| Crystal | Symmetry | Method | Result |
|---|---|---|---|
| theta-TaN | P-6m2 | LAK | cell volume 22.14 Å³; number of atoms in the cell 2; volume per atom 11.07 Å³ |
| Sr<sub>3</sub>B<sub>2</sub>N<sub>4</sub> | No. 221 | DFT-r2SCAN | unit cell volume 445.2 Å³; number of atoms in the cell 27; volume per atom 16.49 Å³ |
| Zn<sub>4</sub>SSe<sub>3</sub> | No. 8 | MACE-MPA-0 (machine-learned potential) | unit cell volume 365.3 Å³; number of formula units Z 2 |
| PtCo<sub>3</sub>Si<sub>4</sub> | No. 38 | DFT-PBEsol | unit cell volume 188.0 Å³; number of formula units Z 2 |
| MnFeCo<sub>3</sub>Pd<sub>3</sub> | No. 47 | DFT (LDA) | cell volume V (8 atoms) 95.49 Å³ |
| ottemannite Sn<sub>2</sub>S<sub>3</sub> | - | rev-vdW-DF2 | conventional cell volume (20 atoms) 473.2 Å³ |
| In<sub>4</sub>GaN<sub>5</sub> | No. 12 | HISS | cell volume 232.3 Å³; number of formula units Z 2 |
| Co<sub>2</sub>HfSi<sub>2</sub> | No. 139 | DFT-PBEsol | volume of the conventional unit cell (10 atoms) 129.6 Å³ |
| Ti<sub>3</sub>VRe<sub>2</sub>O | No. 227 | DFT-r2SCAN | cell volume (Z = 16) 1547 Å³ |
| MgTiN<sub>2</sub> | No. 166 | BLYP | cell volume V (hexagonal axes, Z = 3) 122.1 Å³; volume per atom 10.18 Å³ |
| La<sub>2</sub>YTa<sub>2</sub>NbO<sub>12</sub> | No. 15 | HSEsol | cell volume (Z = 4) 928.8 Å³ |
| Nd<sub>4</sub>IrNi<sub>6</sub>Si<sub>6</sub> | No. 229 | DFT-PBE | unit cell volume 556.9 Å³; number of atoms in the cell 34 |
| Li<sub>4</sub>MnO<sub>2</sub>F<sub>3</sub> | No. 12 | DFT-r2SCAN | cell volume V (20 atoms) 170.0 Å³ |
| K2TaBiO6 | Amm2 | DFT-PBEsol | cell volume V (20 atoms) 274.2 Å³ |
| LiPdBi | No. 216 | DFT-r2SCAN | unit-cell volume (12 atoms) 253.3 Å³; volume per atom 21.11 Å³ |
| AgHg<sub>2</sub>InS<sub>4</sub> | No. 8 | DFT-PBEsol | volume of the conventional unit cell 393.9 Å³; number of formula units Z 2 |
| ordered K<sub>0.5</sub>Na<sub>0.5</sub>Sr<sub>0.5</sub>Ca<sub>0.5</sub>Br<sub>3</sub> | No. 146 | DFT-r2SCAN | cell volume (hexagonal axes) 1048 Å³; number of atoms in the cell 30; volume per atom 34.92 Å³ |
| GeSi<sub>11</sub>C<sub>2</sub> | No. 160 | r²SCAN+rVV10 | volume of the unit cell (hexagonal axes) 728.8 Å³; number of formula units Z 3; volume per atom 17.35 Å³ |
| PbSnSTe | No. 10 | MACE-MPA-0 (machine-learned potential) | unit cell volume 240.5 Å³; number of atoms in the cell 8 |
| Nb3Rh | Pm-3n | DFT-PBEsol | volume of the conventional unit cell 132.9 Å³; number of atoms in the cell 8 |
| α-TiNI | No. 59 | PBE+D3(BJ) | cell volume V 122.5 Å³; number of formula units Z 2; volume per atom 20.42 Å³ |
| YFeO<sub>3</sub> | No. 167 | DFT-r2SCAN | volume of the conventional unit cell (hexagonal axes) 341.1 Å³; number of formula units Z 6; volume per atom 11.37 Å³ |
| ZnSiBi<sub>2</sub> | No. 122 | DFT-PBEsol | cell volume (Z = 4) 482.6 Å³ |
| wurtzite HgSe | - | DFT-r2SCAN | volume of the unit cell (Z = 2) 118.9 Å³ |